Computed values

formula  symmetry  method  result
CaMg4Pd15  P4/mmm  r2SCAN  Ca 3d PDOS at EF (states/eV/Ca atom) 0.17; Pd 4d PDOS at EF (states/eV/Pd atom) 0.96
La3Zn4Ge4  #71  r2SCAN  La 5d PDOS at EF (states/eV/La atom) 0.73; La 4f PDOS at EF (states/eV/La atom) 0.070; Zn 3d PDOS at EF (states/eV/Zn atom) 0.010; Ge 4s PDOS at EF (states/eV/Ge atom) 0.012; Ge 4p PDOS at EF (states/eV/Ge atom) 0.14
Mg4Pd7Si6  #229  r2SCAN  Pd 4d PDOS at EF (states/eV/Pd atom) 0.15; Si 3p PDOS at EF (states/eV/Si atom) 0.25
Sr2AgAu6Ga  #12  r2SCAN  Sr 4d PDOS at EF (states/eV/Sr atom) 0.36; Ag 4d PDOS at EF (states/eV/Ag atom) 0.050; Au 5d PDOS at EF (states/eV/Au atom) 0.074; Ga 4s PDOS at EF (states/eV/Ga atom) 0.12; Ga 4p PDOS at EF (states/eV/Ga atom) 0.44
YPtGa3  #107  r2SCAN  Y 4d PDOS at EF (states/eV/Y atom) 0.64; Pt 5d PDOS at EF (states/eV/Pt atom) 0.20; Ga 4s PDOS at EF (states/eV/Ga atom) 0.041; Ga 4p PDOS at EF (states/eV/Ga atom) 0.27
Y2PdAg  P21/m  r2SCAN  Y 4d PDOS at EF (states/eV/Y atom) 0.75; Pd 4d PDOS at EF (states/eV/Pd atom) 0.088; Ag 4d PDOS at EF (states/eV/Ag atom) 0.030
Fe3PdAl4  #10  r2SCAN  Fe 3d PDOS at EF (states/eV/Fe atom) 0.62; Pd 4d PDOS at EF (states/eV/Pd atom) 0.11; Al 3p PDOS at EF (states/eV/Al atom) 0.15
Na3MnCr2Se6  #12  r2SCAN  Mn 3d PDOS at EF (states/eV/Mn atom) 0.73; Cr 3d PDOS at EF (states/eV/Cr atom) 0.13; Se 4p PDOS at EF (states/eV/Se atom) 0.36
LiPd2Tl  #139  r2SCAN  Pd 4d PDOS at EF (states/eV/Pd atom) 0.13; Tl 6s PDOS at EF (states/eV/Tl atom) 0.069; Tl 6p PDOS at EF (states/eV/Tl atom) 0.43
La2CrPdAs2O2  P-4m2  r2SCAN  La 5d PDOS at EF (states/eV/La atom) 0.092; La 4f PDOS at EF (states/eV/La atom) 0.030; Cr 3d PDOS at EF (states/eV/Cr atom) 1.12; Pd 4d PDOS at EF (states/eV/Pd atom) 0.58; As 4s PDOS at EF (states/eV/As atom) 0.003; As 4p PDOS at EF (states/eV/As atom) 0.43
Y6Rh5Ga  #71  r2SCAN  Y 4d PDOS at EF (states/eV/Y atom) 0.36; Rh 4d PDOS at EF (states/eV/Rh atom) 0.40; Ga 4s PDOS at EF (states/eV/Ga atom) 0.052; Ga 4p PDOS at EF (states/eV/Ga atom) 0.52
Ni4Rh2Cu3  C2/m  r2SCAN  Ni 3d PDOS at EF (states/eV/Ni atom) 1.11; Rh 4d PDOS at EF (states/eV/Rh atom) 1.17; Cu 3d PDOS at EF (states/eV/Cu atom) 0.27